Computed values

When Pd7InBi2As2 (No. 12) is calculated with r²SCAN, the Bi 6s electron count per atom (filled states) is 1.9, the Bi 6s-band center vs. E_F (occupied states) is -10.82 eV, the Bi 6p electron count per atom (filled states) is 3.0, the Bi 6p-band center vs. E_F (occupied states) is -3.01 eV, the As 4s electron count per atom (filled states) is 1.7 and the As 4s-band center vs. E_F (occupied states) is -11.41 eV.

When C10H10Br6CuN2 (P-1) is calculated with r2SCAN+rVV10, the hole effective mass at 30° from the a* axis is 7.6 mₑ, the effective hole mass 19° away from the [1−1−1] direction is 11 mₑ and the effective hole mass 21° away from the [11−1] direction is 24 mₑ.